First-principles data

According to WC, copper tantalum vanadium oxide (CuTaVO6) (P1) (remark: not the ground state) has a total magnetic moment per formula unit of 1.00 μB.
According to PBEsol+U, gadolinium oxide (GdO2) (Fm-3m) (remark: another spin order may be lower) has a total magnetic moment per formula unit of 6.00 μB.
At the r2SCAN meta-GGA level, WFe2Ni2 (C2/m) shows a total magnetic moment per formula unit of 5.23 μB.
At the r2SCAN+rVV10 level, silver(II) triflate (P-1) shows a total magnetic moment per formula unit of 0.00 μB.
At the r2SCAN meta-GGA level, MnRuBi2P2 (Pm) (remark: another spin order may be lower) shows a total magnetic moment per formula unit of 3.49 μB.
According to r2SCAN meta-GGA, Fe5Pd7 (C2/m) has a total magnetic moment per formula unit of 17.78 μB.
According to r2SCAN+rVV10, HfS2 (Ibam) has a total magnetic moment per formula unit of 0.00 μB.
According to r2SCAN meta-GGA, scandium silicide (Sc2Si) (P4/mbm) has a total magnetic moment per formula unit of 0.00 μB.